Calculated properties

According to r2SCAN+rVV10, triclinic C12H10N2S6 [P-1] has an electron effective mass mn* (density of states) of 9.5 m₀, a Nc at 300 K of 7.4e+20 cm⁻³, a ΔE to next CB of 0.01 eV, a hole effective mass of 5.2 m₀, a hole density-of-states effective mass of 3.7 m₀ and a NV (300 K) of 1.8e+20 cm⁻³.
At the r2SCAN+rVV10 level, rhombohedral La8GeAs3Te4 [R-3m] shows a hyperbolic spectral bandwidth Δ(ħω) of 0.00 eV and an average imaginary part of the interband relative permittivity (800–2500 nm) of 2.3.
At the r2SCAN+rVV10 level, triclinic C18H17N3OS [P-1] shows a hole effective mass at 21° from [01−1] of 5.0 m₀ and a hole effective mass at 16° from [10−1] of 20 m₀.
At the r2SCAN level, Sr2Au5Si3 [Ibam] shows an occupation n_5d per Au atom of 9.7, an EF-referenced center of mass of the occupied Au 5d partial DOS of -5.19 eV, an occupation n_3p per Si atom of 3.3 and an EF-referenced center of mass of the occupied Si 3p partial DOS of -3.48 eV.
According to r2SCAN+U, tetragonal VMo2O6 [P42/mnm] has a density of 5.70 g/cm^3, a decomposition energy ΔEd (compound minus competing phases) of 11 meV/atom and an electronic DOS g(EF) of 0.20 per eV per atom.
According to SevenNet-0 (machine-learned potential), orthorhombic Ba2CrWNi2As4 [C222] ((1,1) superlattice) has a Voigt–Reuss–Hill shear modulus of 18.99 GPa, a VRH-averaged elastic modulus E of 51.54 GPa, a VRH Poisson's ratio of 0.357, a speed of sound (longitudinal, polycrystalline) of 3.448 km s⁻¹, a polycrystalline shear wave velocity of 1.625 km s⁻¹ and a Debye characteristic temperature from elastic data of 196.1 K.
According to r2SCAN+rVV10, C9H9Cl2NO [P-1] has a hole effective mass at 9° from the c axis of 4.6 m₀, a hole effective mass at 25° from [11−1] of 13 m₀ and a hole effective mass at 16° from [1−10] of 23 m₀.
According to r2SCAN+rVV10, monoclinic Y6BiAs2Se3 [C2/m] has a product of resistivity and electron mean free path along the least favourable axis of 34.8 ×10⁻¹⁶ Ω m².
At the r2SCAN with HSE06 band edges level, V_O in MgO (remark: further charges may be stable) shows a (+2/+1) level relative to the valence band maximum of 2.58 eV, a (+2/+1) level's depth below the conduction band minimum of 3.96 eV, a (+1/0) level relative to the valence band maximum of 3.92 eV and a (+1/0) level's depth below the conduction band minimum of 2.63 eV.
According to r2SCAN+rVV10, monoclinic BaAu2BiSb [P21/m] has an average Bader volume of Ba of 27.6 Å³, an average Bader volume of Au of 26.6 Å³, an average Bader volume of Bi of 29.3 Å³ and an average Bader volume of Sb of 26.8 Å³.
At the r2SCAN level, rhombohedral Ni8IrAl8Si2 [R3m] shows a magnetization M of 0.00 Bohr magnetons per atom.
According to r2SCAN, Mg2RuGa3 [P63/mmc] has an E_form of -0.29 eV/atom.
At the r2SCAN level, tetragonal Mg4Ga15Al [P4/mmm] shows a Drude plasma frequency of 8.74 eV, a root-mean-square Fermi velocity of 12.4 ×10⁵ m/s, an electrical resistivity times electron MFP of 8.42 ×10⁻¹⁶ Ω m², a minimum unscreened plasma frequency of 8.08 eV, a Drude plasma energy (maximum over directions) of 9.05 eV and a resistivity–mean free path product along the best axis of 7.79 ×10⁻¹⁶ Ω m².
According to HSE06, C on Si's site next to interstitial C in 4H-SiC [P63mc] has a pair binding energy (> 0 is attractive) for EF at the VBM of 3.83 eV, a pair binding energy (> 0 is attractive) for EF at midgap of 3.66 eV, a pair binding energy (> 0 is attractive) for EF at the CBM of 3.11 eV and a pair binding energy (> 0 is attractive) for neutral defects of 3.61 eV.
At the r2SCAN level, scheelite-type CaMoO4 [I41/a] shows an energy above the convex hull of 0.0 meV/atom, a cohesive energy of 5.93 eV/atom and a density of 4.27 g/cm^3. In the lab, it shows a density of 4.23 g/cm³ (powellite, specific gravity of mineral).
According to DD-RSH-CAM, W on Nb's site in Mg3Nb2O8 [Cmce] has a (-2/-3) level relative to the valence band maximum of 7.10 eV and a (-2/-3) level's depth below the conduction band minimum of 0.85 eV.